DFT results

compound	space group	functional	result	experimental value
calcite-type SrCO₃	R3̄c, no. 167	r2SCAN shifted to the HSE06 gap	ordinary refractive index at 589 nm 1.65; real part of the refractive index for E ∥ c at 589 nm 1.50	SrCO3 (Pnma): refractive index 1.61 (at 589 nm)
Sc₂NbRu₅B₂	P4/mbm, no. 127	r²SCAN	average atomic basin volume of scandium from Bader analysis 9.9 Å^3; average atomic basin volume of niobium from Bader analysis 12.9 Å^3; average atomic basin volume of ruthenium from Bader analysis 17.4 Å^3; average atomic basin volume of boron from Bader analysis 8.0 Å^3	-